First-principles data

Silicon replacing arsenic in BaAs₂O₆ (C2/c, no. 15) (site 4e at 0 0.53 0.25) was studied in HSE06 (remark: further charges may be stable), where its (-1/0) CTL above the VBM equals 0.88 eV and its (-1/0) CTL below the CBM equals 4.12 eV.
Within r²SCAN, Sr6HoSc(BO3)6 (R-3) is found to have an absolute value of the nuclear quadrupole coupling constant of scandium of 8.72 MHz, a highest-frequency Sc NQR line of 1.87 MHz, a principal EFG component Vzz at the B site of 2.68 ×10²¹ V/m², an electric field gradient asymmetry η at the boron nucleus of 0.19, an absolute value of the nuclear quadrupole coupling constant of boron of 2.63 MHz and a highest-frequency B NQR line of 1.32 MHz.
TlCrGeS₃ (P2₁/m, no. 11) was studied in r²SCAN, where its NV (300 K) equals 1.6e+19 cm^-3, its splitting between the top valence band and the next same-spin band equals 0.84 eV and its energy distance to the opposite-spin VBM equals 0.17 eV.
Within r2SCAN+rVV10, copper indium diselenide (P3m1, no. 156) (at 300 K) is found to have a phonon thermal conductivity (κph) of 4.2 W/m·K, an isotopically pure κph of 4.2 W/m·K, a lattice thermal conductivity of a polycrystal with 100 nm grains of 2.5 W/m·K, a lattice component of thermal diffusivity of 2.6 mm²/s, a constant-volume heat capacity of 1.64 MJ/(m³ K) and an anharmonic linewidth/frequency (heat-capacity-weighted, %) of 3.9. As measured, CuInSe2 (I-42d) has a thermal conductivity of 3.7 W/(m K) (298 K).
Within r2SCAN+U, Mn₂CrV₃(PO₄)₆ (P1, no. 1) is found to have a P 3p electron count per atom (filled states) of 1.0, a normalized first moment of the occupied P 3p projected density of states about the VBM of -6.89 eV, an O 2p electron count per atom (filled states) of 5.0 and a normalized first moment of the occupied O 2p projected density of states about the VBM of -4.70 eV.
Within mTASK, MgSiPAs (Cc, no. 9) is found to have an electron effective mass of 0.34 m_0.
a rhombohedral Sr₂NBr(10-11)/cubic Si(100) stack, coincidence cell 2 was studied in r2SCAN+rVV10, where its W_sep equals 1.21 J m-2, its d_min (film–substrate) equals 1.72 Å and its interface dipole potential equals -1.75 eV.
Within r2SCAN+rVV10, a fcc Cu(111)/trigonal Pr₂O₂S(0001) stack is found to have a d_min (film–substrate) of 2.11 Å and an interface dipole potential of 1.63 eV.
Y₂CoWO₆ (R-3, no. 148) (spins alternating (10-11) planes) was studied in PBEsol, where its net magnetic moment μ equals 0.10 μ_B/atom.
Within r2SCAN+rVV10 shifted to the HSE06 gap, Cs3Er2YS6 (C2/m) is found to have a RI (λ = 589 nm, ⊥ ab plane) of 2.23, a n (E ∥ b, λ = 589 nm) of 2.29 and a real part of the refractive index for E ∥ a at 589 nm of 2.29.
Within r2SCAN+SOC, In2Sb (P63/mmc) is found to have a formation energy per atom of 0.01 eV atom⁻¹.
amorphous Si69Zr24B7 oxynitride with 50% N was studied in r²SCAN (remark: a learned potential made the glass), where its total dielectric constant (electronic + ionic) equals 9.93.
Nb3Br8 (R-3m) was studied in revPBE (remark: it relaxed far from the starting structure; the highest polar mode's), where its long-wavelength transverse optical (TO) phonon frequency equals 287 cm^-1.
hexagonal cesium manganese fluoride was studied in r2SCAN+U, where its stiffness coefficient c11 equals 88.8 GPa, its stiffness coefficient c12 equals 37.5 GPa, its stiffness coefficient c13 equals 38.4 GPa, its stiffness coefficient c33 equals 97.4 GPa and its stiffness coefficient c44 equals 25.2 GPa.
ytterbium phosphate (I4₁/amd, no. 141) (at 600 K) was studied in r²SCAN, where its phonon frequency at which cumulative κ_lat reaches 50% of the total equals 70 cm^-1 and its phonon frequency at which cumulative κ_lat reaches 90% of the total equals 181 cm^-1.
CsAgSb₂Cl₈ (P-1, no. 2) was studied in r2SCAN+rVV10, where its formation energy per atom equals -1.23 eV atom⁻¹.
HfLiZn (P-6m2, no. 187) was studied in HSE03, where its calculated band-gap energy equals 0.00 eV.
Within r²SCAN, platinum replacing zirconium in ZrO₂ glass (mean over sites, Fermi level at the valence band's top, against fcc Pt and ω-Zr) (remark: the same calculation in HSE06 failed its lab check; a learned potential made the glass) is found to have an E_f (q = +1) of 9.78 eV, an E_f (q = 0) of 10.22 eV, an E_f (q = -1) of 12.15 eV, an E_f (q = -2) of 13.98 eV, an E_f (q = -3) of 17.52 eV and an E_f (q = -4) of 20.51 eV.
Ba₂Ag₄Sn₃Bi (P-4m2, no. 115) was studied in r²SCAN, where its shear elastic modulus equals 16.5 GPa, its modulus of elasticity in tension equals 44.8 GPa, its Poisson's ratio equals 0.36, its mass per unit volume equals 7.67 g cm⁻³ and its bulk modulus of elasticity equals 52.8 GPa.
Within r²SCAN, IrAg3 (Cmmm) (on the lattice of IrRh3) is found to have an average nearest-neighbor distance of 2.693 Å and a mean bond length between the Ag site and its 12 nearest neighbours of 2.694 Å.
Within r2SCAN+rVV10, K5CaTaP4 (Cc) is found to have a principal EFG component Vzz at the Ca site of -2.77 ×10²¹ V/m², an electric field gradient asymmetry η at the calcium nucleus of 0.50, an absolute value of the nuclear quadrupole coupling constant of calcium of 2.73 MHz, a highest-frequency Ca NQR line of 0.570 MHz, a principal EFG component Vzz at the Ta site of 4.07 ×10²¹ V/m² and an electric field gradient asymmetry η at the tantalum nucleus of 0.87.
NbMo₂Pt₂Al₆ (Cm, no. 8) was studied in PBEsol, where its volume per atom equals 15.2 Å³/atom.
Y₂Ge₅ (Pmmn, no. 59) was studied in r²SCAN, where its stiffness coefficient c11 equals 163 GPa, its stiffness coefficient c12 equals 48.9 GPa, its stiffness coefficient c13 equals 48.0 GPa, its stiffness coefficient c22 equals 138 GPa, its stiffness coefficient c23 equals 52.3 GPa and its stiffness coefficient c33 equals 122 GPa.
Within r²SCAN, YAlIrO6 (P-31c) (at 300 K) is found to have a phonon frequency at which cumulative κ_lat reaches 50% of the total of 71 cm^-1 and a phonon frequency at which cumulative κ_lat reaches 90% of the total of 150 cm^-1.
lautite (CuAsS) was studied in r2SCAN+rVV10, where its c-axis plasma frequency equals 0.25 eV and its largest principal value of the plasma frequency tensor equals 0.47 eV.
Within r2SCAN+rVV10, Zn2TeSe (Cm) (at 300 K) is found to have a κL along a in a single 100 nm grain of 4.7 W/m·K, a b-axis κph within one 100 nm crystallite of 5.8 W/m·K and a single-grain lattice thermal conductivity κl (c axis, 100 nm grain) of 5.1 W/m·K.
Within r²SCAN, RhCu (Pmmn, no. 59) is found to have a R(450 nm) of 67 %, a R(550 nm) of 68 %, a R(633 nm) of 71 % and a R(650 nm) of 71 %.
Within r2SCAN+rVV10 shifted to the HSE06 gap, Tl2SmTbS4 (P2/m) (remark: 4f levels left out) is found to have a calculated absorption onset relative to the band gap of 0.96 eV, a photon energy at which the direct absorption coefficient reaches 10 μm⁻¹ of 3.75 eV, a linear absorption coefficient (direct transitions, 589 nm) of 0.00 per μm and a limiting efficiency of a 0.5-micrometre-thick solar cell based on the direct absorption spectrum of 2.5 %.
Within r²SCAN, Ca as a dilute alloying solute in SrMg₄Sn₂ (P4₂/mnm, no. 136) (remark: it replaces Sr; with a chemical potential of -1.22 eV for the replaced atom) is found to have a dissolution energy from the elemental solute of -0.90 eV.
Ca2Pt3AgGe4 (P-4m2) was studied in r²SCAN, where its Ca 3d contribution to N(EF) in states per eV per Ca atom equals 0.33, its Pt 5d contribution to N(EF) in states per eV per Pt atom equals 0.28, its Ag 4d contribution to N(EF) in states per eV per Ag atom equals 0.10, its Ge 4s contribution to N(EF) in states per eV per Ge atom equals 0.043 and its Ge 4p contribution to N(EF) in states per eV per Ge atom equals 0.44.
Within r²SCAN, ordered ZnTe₀.₅S₀.₅ (P-4m2, no. 115) is found to have a 298 K rms displacement ⟨u_c²⟩^(1/2) of zinc atoms of 0.114 Å, a root mean square atomic displacement (Zn, ⊥ c, 298 K) of 0.116 Å, a 298 K rms displacement ⟨u_c²⟩^(1/2) of tellurium atoms of 0.097 Å, a root mean square atomic displacement (Te, ⊥ c, 298 K) of 0.099 Å, a 298 K rms displacement ⟨u_c²⟩^(1/2) of sulfur atoms of 0.100 Å and a root mean square atomic displacement (S, ⊥ c, 298 K) of 0.098 Å.
Within r²SCAN, Sr2Cu2ZrS5 (C2/m) (at 300 K) is found to have a cubic anharmonic force as a percentage of the harmonic force at classical thermal displacements of 22, a four-phonon share of heat-carrying phonon scattering in per cent of 14 and a tunnelling contribution as a percentage of thermal conductivity of 12.